Simulation summary

At the r2SCAN meta-GGA level, AuTeO4 (C2/m) shows an elastic constant (C46) of 31.7 GPa. When the interface of AlSb with InAs is measured, the conduction band offset is 1.36 eV (AlSb's edge is the higher, 298 K). When the interface of InAs with AlSb is measured, the valence band offset is 0.11 eV (AlSb's edge is the higher, 300 K). According to HSE06 + SOC, the InAs/AlSb heterojunction (substrate: AlSb(001)) has an electron barrier from the first layer into the second of 1.47 eV, a hole barrier from the first layer into the second of -0.105 eV, a computed first layer's gap of 0.175 eV and a computed second layer's gap of 1.54 eV.